Computed values

orthorhombic FeSeS [Pmn2<sub>1</sub>] by r2SCAN -> formation energy relative to the convex hull 32 meV/atom, atomisation energy per atom 3.77 eV atom⁻¹, density 6.18 g/cm3
tetragonal BaAu<sub>2</sub>S<sub>2</sub> [I4<sub>1</sub>/amd] by r²SCAN+rVV10 -> specific heat capacity at 300 K 0.197 J/(g K)
BaNi2Al3 [Cmcm] by r2SCAN -> unscreened plasma frequency 2.75 eV, r.m.s. Fermi speed 3.39 ×10⁵ m/s, ρλ 24.1 ×10⁻¹⁶ Ω m², minimum plasma frequency 2.57 eV, largest principal plasma frequency 2.97 eV, ρ<sub>0λ</sub> along the best axis 19.1 ×10⁻¹⁶ Ω m²
cubic Ba<sub>2</sub>AuAs [Fm-3m] by HISS+SOC -> V/N 31.8 A^3/atom
triclinic C<sub>12</sub>H<sub>8</sub>I<sub>4</sub>N<sub>2</sub>O<sub>2</sub>Ru [P-1] by r²SCAN+rVV10 -> average volume of nitrogen atoms by Bader partitioning 12.0 Å3, average volume of hydrogen atoms by Bader partitioning 6.6 Å3, average volume of ruthenium atoms by Bader partitioning 13.8 Å3, average volume of carbon atoms by Bader partitioning 10.4 Å3, average volume of oxygen atoms by Bader partitioning 21.0 Å3, average volume of iodine atoms by Bader partitioning 47.4 Å3
trigonal Ba<sub>3</sub>InZr<sub>2</sub>O<sub>9</sub> [P-3m1] by r2SCAN -> magnetic moment 0.07 μB per atom
cubic CdSe(110)/cubic Y<sub>2</sub>O<sub>3</sub>(110) by r²SCAN+rVV10 with HSE06 band edges -> valence band offset E<sub>v</sub>(CdSe) − E<sub>v</sub>(Y<sub>2</sub>O<sub>3</sub>) 1.21 eV, conduction band offset E<sub>c</sub>(CdSe) − E<sub>c</sub>(Y<sub>2</sub>O<sub>3</sub>) -3.08 eV
rhombohedral ZrTiN<sub>2</sub> [R-3m] by r2SCAN -> enthalpy of formation -1.90 eV atom⁻¹
tetragonal HfPtAg<sub>2</sub> [I4/mmm] by PBEsol (remark: without LO-TO splitting) -> top zone-centre optical mode 174 cm^-1
Ba3ScZn4 [P4/mmm] by r2SCAN -> bandwidth of hyperbolic dispersion 0.00 eV, absorptive part ε<sub>2</sub> of the interband dielectric function averaged from 800 to 2500 nm 33
NaCa3(CO3)4 [R32] by r2SCAN -> distance between the nearest carbon and oxygen atoms 1.28 Å, distance between the nearest calcium and oxygen atoms 2.31 Å, distance between the nearest sodium and oxygen atoms 2.56 Å
CsBi [P21/c] by r²SCAN shifted to the HSE06 gap + spin-orbit coupling -> calculated onset energy in excess of the band gap E<sub>g</sub> 0.01 eV, α at 589 nm (direct transitions only) 31 per μm, η<sub>max</sub> of an ideal 0.5 μm thick solar cell (direct transitions only) 20.0 %
monoclinic oxalic acid (C<sub>2</sub>H<sub>2</sub>O<sub>4</sub>) [P2<sub>1</sub>/c], external pressure of 4 GPa by HSE06+D3(BJ) -> calculated direct gap E<sub>g</sub>,dir 5.158 eV
Ti4NbBi4 [I4/m] by r2SCAN -> elastic stiffness C11 77.7 GPa, elastic stiffness C12 66.4 GPa, elastic stiffness C13 37.5 GPa, elastic stiffness C33 110 GPa, elastic stiffness C44 40.8 GPa, elastic stiffness C66 28.5 GPa
trigonal SrCu<sub>2</sub>GeS<sub>4</sub> [P3<sub>2</sub>21], Cu on the Sr site (Cu<sub>Sr</sub>), growth conditions giving the lowest defect formation energy by r²SCAN with HSE06 band edges (remark: further charges may be stable) -> defect formation enthalpy with the Fermi energy at midgap 1.29 eV
tetragonal Sr<sub>2</sub>FeCrAsO<sub>3</sub> [P4/nmm], neutral O vacancy defect (Vac<sub>O</sub>), 2c site (0.25, 0.25, 0.57), under O-rich conditions by r2SCAN -> unrelaxed defect formation energy 5.40 eV, change in total magnetic moment 0.2 μ_B
tetragonal Cs<sub>2</sub>HgPdF<sub>6</sub> [I4/mmm] by r2SCAN -> electron density-of-states effective mass 2.6 m0, effective conduction band density of states (300 K) 1.1e+20 per cm³, energy of the next conduction band above the lowest one 1.96 eV, effective mass (holes) 3.8 m0, density-of-states mass m<sub>d</sub>* for holes 4.7 m0, valence band effective density of states N<sub>v</sub> at 300 K 2.6e+20 per cm³
rhombohedral Fe<sub>3</sub>Co<sub>4</sub>Si [R-3m] by r2SCAN -> enthalpy of formation -0.31 eV atom⁻¹
orthorhombic Nb<sub>2</sub>Co<sub>3</sub>Ru<sub>3</sub> [Pmmm] by r2SCAN -> resistivity–mean free path product along the worst axis 16.0 ×10⁻¹⁶ Ω m²
orthorhombic SrLaO<sub>2</sub>Br [Cmcm] by r2SCAN -> electron m* (∥ c) 0.38 m0, m<sub>e</sub>*[100] 0.39 m0, conduction-band effective mass along b 1.8 m0
orthorhombic In<sub>3</sub>BP<sub>2</sub>As<sub>2</sub> [Amm2] by PET-MAD-S 1.6 (machine-learned potential) -> min. optical phonon freq. at Γ (imag. as negative) 43.24 cm^-1
tetragonal SrGa<sub>2</sub>Al<sub>2</sub> [I4/mmm] by r2SCAN -> interband contribution to ε<sub>2</sub> at 3 eV 21, interband contribution to ε<sub>2</sub> at 5 eV 5.0
In<sub>0.1875</sub>Ga<sub>0.8125</sub>As<sub>0.625</sub>Sb<sub>0.375</sub>/In<sub>0.6875</sub>Al<sub>0.3125</sub>As<sub>0.4375</sub>Sb<sub>0.5625</sub> heterostructure, pseudomorphic on InAs(001) by HSE06 + spin-orbit coupling -> conduction band offset E<sub>c</sub>(In<sub>0.6875</sub>Al<sub>0.3125</sub>As<sub>0.4375</sub>Sb<sub>0.5625</sub>) − E<sub>c</sub>(In<sub>0.1875</sub>Ga<sub>0.8125</sub>As<sub>0.625</sub>Sb<sub>0.375</sub>) 0.371 eV, valence band offset E<sub>v</sub>(In<sub>0.1875</sub>Ga<sub>0.8125</sub>As<sub>0.625</sub>Sb<sub>0.375</sub>) − E<sub>v</sub>(In<sub>0.6875</sub>Al<sub>0.3125</sub>As<sub>0.4375</sub>Sb<sub>0.5625</sub>) 0.065 eV, calculated energy gap of In<sub>0.1875</sub>Ga<sub>0.8125</sub>As<sub>0.625</sub>Sb<sub>0.375</sub> 0.190 eV, calculated energy gap of In<sub>0.6875</sub>Al<sub>0.3125</sub>As<sub>0.4375</sub>Sb<sub>0.5625</sub> 0.626 eV
Pb2HgO2I2 [C2/m], at 300 K by r²SCAN+rVV10 -> frequency ω at which the normalized cumulative κ<sub>L</sub> of 100 nm grains reaches 50% 39 cm^-1, frequency ω at which the normalized cumulative κ<sub>L</sub> of 100 nm grains reaches 90% 98 cm^-1
Bi3MnSe6 [P21/m] by r²SCAN+rVV10 -> V<sub>zz</sub>(Mn) -0.90 ×10²¹ V/m², EFG asymmetry parameter η at the Mn site 0.62, Mn NQCC (absolute value) 7.21 MHz, frequency of the uppermost Mn NQR line 2.03 MHz
orthorhombic MnFeCo<sub>2</sub>Ge<sub>2</sub> [Pmc2<sub>1</sub>], (1,1) superlattice by PBEsol -> enthalpy of formation -0.18 eV atom⁻¹
orthorhombic SrPt<sub>2</sub>Al [Pnma] by r2SCAN -> interband contribution to ε<sub>2</sub> at 0.5 eV 35, interband contribution to ε<sub>2</sub> at 0.75 eV 39, interband contribution to ε<sub>2</sub> at 1 eV 30, interband contribution to ε<sub>2</sub> at 1.25 eV 32, interband contribution to ε<sub>2</sub> at 1.5 eV 29, interband contribution to ε<sub>2</sub> at 2 eV 20
monoclinic TaNb<sub>3</sub>V<sub>4</sub>O<sub>20</sub> [Pm], valence-band holes by HSE06 + spin-orbit coupling -> maximum power factor divided by relaxation time at 300 K 12 ×10¹⁰ W/(m K² s), maximum power factor divided by relaxation time at 600 K 19 ×10¹⁰ W/(m K² s), maximum power factor divided by relaxation time at 900 K 24 ×10¹⁰ W/(m K² s)
NiAgIn4 [P4/mmm], at 6 GPa by r2SCAN -> min. optical phonon freq. at Γ (imag. as negative) 84.45 cm^-1
tetragonal LaPdAgAl<sub>2</sub> [P4/nmm] by r2SCAN -> wavelength of the dip in R(λ) 390 nm, reflectance R(λ<sub>dip</sub>) 30 %
tetragonal AgAuF<sub>4</sub>(110) covered by orthorhombic HfSi(110) by r²SCAN+rVV10 -> shortest interatomic distance across the interface 1.68 Å, interface dipole Δ -1.88 eV
In3Au3PdSn2 [P3m1], neutral In vacancy (4-fold site), 36-atom cell by PBEsol -> average DOS within approximately ±0.4 eV of the Fermi level 0.375 states/eV per atom